Q: What does DFT (r2SCAN) give for HfFe4Al8 (space group I4/mmm)?
A: The Hf 5d orbital occupancy per atom is 3.2, the Hf 5d-band center vs. E_F (occupied states) is -2.49 eV, the Fe 3d orbital occupancy per atom is 7.0, the Fe 3d-band center vs. E_F (occupied states) is -2.31 eV, the Al 3p orbital occupancy per atom is 2.3 and the Al 3p-band center vs. E_F (occupied states) is -4.06 eV.

Task: estimate the DFT (r2SCAN) result for KGa3 (space group I-4m2).
Answer: K 3p orbital occupancy per atom 6.0, centroid of the occupied K 3p PDOS (E_VBM = 0) -15.62 eV, Ga 4s orbital occupancy per atom 1.1, centroid of the occupied Ga 4s PDOS (E_VBM = 0) -6.43 eV, Ga 4p orbital occupancy per atom 2.2 and centroid of the occupied Ga 4p PDOS (E_VBM = 0) -3.19 eV